Simulation summary

InZr<sub>3</sub>N (space group Pm-3m) was studied in PBEsol, where its formation energy equals -1.0 eV/atom.
olivine-type TbNaGeO<sub>4</sub> was studied in r2SCAN shifted to the HSE06 gap, where its refractive index n<sub>a</sub> at 589 nm equals 1.76, its b-axis refractive index at 589 nm equals 1.73 and its index of refraction along c at a wavelength of 589 nm equals 1.74.
BiNbLi<sub>2</sub>O<sub>6</sub> (space group R-3) was studied in SevenNet-0 (machine-learned potential), where its lowest optical-branch frequency at the BZ center (negative for an imaginary mode) equals 79.60 cm^-1.
Within r2SCAN+rVV10, SnAlAgTe<sub>4</sub> (space group I-4) (T = 300 K) is found to have a lattice thermal conductivity κ<sub>L</sub> of 2.2 W/m·K, a κ<sub>lat</sub> without phonon-isotope scattering of 2.2 W/m·K, a phonon thermal conductivity for a grain size of 100 nm of 1.3 W/m·K, a lattice thermal diffusivity (D<sub>lat</sub>) of 1.8 mm²/s, a constant-volume heat capacity of 1.20 MJ/(m³ K) and an anharmonic linewidth/frequency (heat-capacity-weighted, %) of 1.6.